Calculated properties

r²SCAN gives Gd2ZnO4 (C2/m) an electron effective mass of 0.56 m₀.
HSE predicts that Cu2MgSiS3Te (Cm) has an electron effective mass of 0.28 m₀.
r2SCAN+D3(BJ) predicts that NbSeBr2 (C2) (remark: doubtful) has an electron effective mass of 1.40 m₀.
r²SCAN gives BaIn4O7 (Pmmn) an electron effective mass of 0.28 m₀.
r2SCAN+rVV10 gives ScPS4 (P-1) an electron effective mass of 1.20 m₀.
GGA-PBEsol gives Al4PAs2Sb (R3m) an electron effective mass of 0.33 m₀.
r²SCAN predicts that RbBeMnS3 (Cmcm) has an electron effective mass of 1.40 m₀.
r²SCAN predicts that Ba5Au2O8 (I4/mmm) has an electron effective mass of 0.60 m₀.
r2SCAN+U gives LiCoFeO4 (Imma) an electron effective mass of 1.40 m₀.
r²SCAN predicts that In2Ga3P4Sb (Cm) (-1.2% uniaxial strain along [010]) has an electron effective mass of 0.09 m₀.
r²SCAN gives Tl2PtF5 (Immm) an electron effective mass of 0.54 m₀.
r2SCAN+U+rVV10 predicts that InCrF3 (C2/m) has an electron effective mass of 0.30 m₀.
r2SCAN+rVV10 predicts that AgN2HO6 (C2/c) has an electron effective mass of 6.40 m₀.
r2SCAN+U gives Tl2CdNiF6 (Fm-3m) an electron effective mass of 0.64 m₀.
r2SCAN+rVV10 predicts that Rb2Ni3Se4 (Fmmm) has an electron effective mass of 1.10 m₀.
r²SCAN gives Cu2MgV2O8 (C2/m) an electron effective mass of 13.00 m₀.
rVV10 gives C2Cl6Zn (P2_1/c) (at 2 GPa) an electron effective mass of 1.17 m₀.
rVV10 predicts that C10H4F2O2S (Pnma) (at 6 GPa) (remark: doubtful: the result may have an error that comes from the set-up or the analysis) has an electron effective mass of 2.12 m₀.
r2SCAN+D3(BJ) predicts that a freestanding sheet of Hf2PtS3Se3 (Cm) (2 layers) (remark: doubtful) has an electron effective mass of 0.99 m₀.
r²SCAN gives Li6CuF8 (I4/mmm) an electron effective mass of 7.30 m₀.
r2SCAN+rVV10 predicts that C4H3KN2O4 (C2/c) has an electron effective mass of 5.40 m₀.
r²SCAN gives Na3U3NpN8 (R-3m) an electron effective mass of 7.60 m₀.
GGA-PBEsol predicts that Ba2CdF6 (I4/mmm) has an electron effective mass of 0.54 m₀.
r2SCAN+D3(BJ) gives Sb3AsNb4O16 (P1) (remark: doubtful) an electron effective mass of 1.96 m₀.
r²SCAN predicts that Na2SrZn2O4 (C2/m) has an electron effective mass of 0.41 m₀.
r2SCAN+rVV10 predicts that C22H22Cl2S2 (P-1) has an electron effective mass of 3.70 m₀.
GGA-PBEsol gives Cs2MnF6 (P-3m1) (-2% biaxial strain in the (0001) plane) (remark: doubtful) an electron effective mass of 8.72 m₀.
r²SCAN predicts that K2Co2PdSe4 (Fmmm) has an electron effective mass of 0.85 m₀.
r²SCAN predicts that LiN3·H2O (P6_3/mcm) has an electron effective mass of 1.10 m₀.
r²SCAN gives TiMnIrGe (F-43m) an electron effective mass of 0.59 m₀.
r²SCAN predicts that LaSc3S6 (P2_1/m) has an electron effective mass of 0.81 m₀.
HSE06+D3(BJ) predicts that C2I4O2Pt2 (C2/c) (+0.8% biaxial strain in the (010) plane) (remark: doubtful) has an electron effective mass of 1.67 m₀.